DFT results

Crystal, Symmetry, Theory, Remark, Result
CrLa2MgO6, R-3, revTPSS, -, conventional cell volume (hexagonal axes) 351.9 Å³; number of formula units Z 3
Ni6AuHg, P-6m2, PET-OMat-S (machine-learned potential), -, volume of the conventional unit cell (8 atoms) 102.9 Å³
LiClO4, Cmcm, rev-vdW-DF2, -, unit-cell volume 275.8 Å³; number of formula units Z 4; volume per atom 11.49 Å³
BaSrGa2Al2, P4mm, PBEsol, -, unit-cell volume 153.3 Å³; number of formula units Z 1
SnCr2CoO6, R3, PBEsol, -, "cell volume V (hexagonal axes, 30 atoms) 307.8 Å³; volume per atom 10.26 Å³"
ordered Hf0.5Zr0.5O2, P2_1, PBEsol, -, unit cell volume 132.7 Å³; number of atoms in the cell 12
AlTa2W, P4_2/mmc, EAM (force field), -, unit cell volume 143.2 Å³; number of formula units Z 2; volume per atom 17.90 Å³
Ba4Mg3Cd, P4/mmm, AM05, -, unit cell volume 310.9 Å³; number of formula units Z 1
KSmF4, Pnma, PBEsol, -, volume of the conventional unit cell (24 atoms) 347.1 Å³
TlPbHgIn5O16H16F8, P-1, HSE06+D3, -, unit cell volume (Z = 1) 510.7 Å³; volume per atom 10.64 Å³
Hf2NbZrSi4, Pmmm, PET-OMat-S (machine-learned potential), -, unit cell volume (8 atoms) 139.1 Å³
Cd3AsO7B, Pna2_1, r²SCAN, -, volume of the unit cell 626.4 Å³; number of atoms in the cell 48
CoZrAs, Pnma, r²SCAN, -, unit-cell volume 180.4 Å³; number of formula units Z 4
KCN, Cc, PET-MAD-S 1.6+D3(BJ) (machine-learned potential), -, unit-cell volume 268.4 Å³; number of atoms in the cell 12
Li2BaGeO4, I-42m, PBEsol, -, conventional cell volume (16 atoms) 204.8 Å³
AlBaAsPO8, P3m1, r²SCAN, -, cell volume (Z = 1) 170.0 Å³
Ba2PuO6H, P1, r²SCAN, -, unit cell volume 160.7 Å³; number of atoms in the cell 10; volume per atom 16.07 Å³
GaAl3BP5, R3m, PBEsol, -, "conventional cell volume (hexagonal axes, 30 atoms) 559.3 Å³; volume per atom 18.64 Å³"
Y5Ge3, P63/mcm, PET-OMat-S (machine-learned potential), -, conventional cell volume (Z = 2) 403.4 Å³
Ga2Nb3LaB4, P-6m2, r²SCAN, -, unit cell volume (10 atoms) 138.3 Å³
TlPdSm, P-62m, r²SCAN, -, unit cell volume (Z = 3) 206.4 Å³
PtCoB2, Amm2, SevenNet-l3i5 (machine-learned potential), -, unit cell volume (8 atoms) 76.15 Å³
Ca2SnGeTe4, P2/m, LDA, -, volume of the unit cell 236.7 Å³; number of formula units Z 1
SrHoNi2O5, P4/mmm, PBE+U, -, unit-cell volume (9 atoms) 110.7 Å³
Pd2CaGeSi, I4mm, BLYP, -, unit cell volume 196.0 Å³; number of formula units Z 2
Co2KS2, I4/mmm, r²SCAN, -, unit cell volume (10 atoms) 184.4 Å³; volume per atom 18.44 Å³
tetragonal BiOI, P4/nmm, vdW-DF2, -, unit cell volume 170.1 Å³; number of atoms in the cell 6; volume per atom 28.35 Å³
In2SbAs, P-4m2, PET-MAD-S 1.6+D3(BJ) (machine-learned potential), -, unit cell volume (4 atoms) 124.3 Å³
Mn2PCl, P3m1, PET-OMat-S (machine-learned potential), not the ground state, unit cell volume (Z = 1) 62.16 Å³; volume per atom 15.54 Å³
defect chalcopyrite Al2CdTe4, -, PBEsol, -, volume of the conventional unit cell 443.5 Å³; number of formula units Z 2; volume per atom 31.68 Å³
ordered Rb0.5K1.5CuP, Pm, r2SCAN+rVV10, -, unit-cell volume (8 atoms) 209.7 Å³; volume per atom 26.21 Å³
ordered LaZnAs0.25P0.75, Imm2, HSE06, -, conventional cell volume 510.1 Å³; number of atoms in the cell 24